Compound, Space group, Case, Functional, Remark, Result
In5N4Sb, "R3m, #160", -, MACE-MPA-0 (machine-learned potential), -, single-crystal elastic constant C44 10.60 GPa; ν_VRH 0.324; polycrystalline P-wave velocity 3.618 km s⁻¹; aggregate shear-wave velocity VS 1.846 km s⁻¹; elastic Debye temperature θD 225.2 K
Zr15Zn2AlSb2, R-3m, -, r2SCAN+rVV10, -, net magnetic moment μ 0.00 μB per atom
Tb3NS3, "Pnma, #62", -, DFT-r2SCAN, -, mean phonon frequency ⟨ω⟩ for Tb atoms 117 cm-1; mean phonon frequency ⟨ω⟩ for N atoms 485 cm-1; mean phonon frequency ⟨ω⟩ for S atoms 229 cm-1
Cd2GeI6, "R-3m, #166", -, DFT-HSE06, -, theoretical lowest direct bandgap 2.99 eV; theoretical band gap with SOC 2.57 eV; theoretical direct band gap with SOC 2.76 eV
HfZrS6, Pm, -, r2SCAN and r2SCAN+rVV10, -, refractive index for light polarized along z 2.304; refractive index na (E ∥ a) 2.699; n (E ∥ b) 2.841
Ta2Hf4CsN9, "P-1, #2", -, DFT-r2SCAN, -, atomic volume 16.9 Å³/atom
MnP-type zirconium monotelluride, "Pnma, #62", "(001)-oriented surface, terminated by Te over Zr", DFT-r2SCAN, -, outward relaxation of surface Te atoms relative to the slab center 0.23 Å
Co(111) [Fm-3m] on GaSe(0001) [P-6m2], -, -, r2SCAN+rVV10, this method failed a lab check: work of separation, ideal work of separation (W_sep) 0.758 J m⁻²
MoGaBa2O6, "I4/mmm, #139", -, r2SCAN+U, -, antiferromagnetic transition temperature 20 K; magnetic transition temperature from mean-field theory (MFT) 48 K; θCW -48 K; bandwidth of spin-wave excitations 25 meV; maximum magnon velocity v_max 15 km s⁻¹
Cs2HfCl6, Fm-3m, -, DFT-PBEsol, -, E_f -2.10 eV/atom
CdPbSrO2Br2, "Cm, #8", on the lattice of BaPbCdO2Br2, DFT-r2SCAN, -, theoretical VBM–CBM gap 3.25 eV
Lu2CrSbO7, P4122, -, r2SCAN+U, the magnetic order is undecided, maximum local magnetic moment 2.43 μ_B; magnetisation μ0M 0.27 T; energy by which FM order is favored over the best competing order 0.0 meV per magnetic atom
Fm-3m BaSe(100) on Pnna GeAsSe(001), -, -, r2SCAN+rVV10 with HSE06 band edges, -, valence band offset (BaSe relative to GeAsSe) 1.03 eV; conduction band offset (BaSe relative to GeAsSe) 1.42 eV
NaTlSr3O4, R-3m, -, DFT-HSE06, -, theoretical VBM–CBM gap 2.81 eV
Ba2LuNbO6, Fm-3m, -, DFT-r2SCAN, -, density 7.19 g cm⁻³; formation energy with respect to competing phases -85 meV per atom; cohesion energy 6.60 eV/atom
NiGe(101)/Ge(111) contact, -, -, DFT-r2SCAN, an idealized interface; this method failed its lab check, "Schottky barrier height for electrons, φBn 0.25 eV; Schottky barrier height to p-type material, φBp 0.11 eV"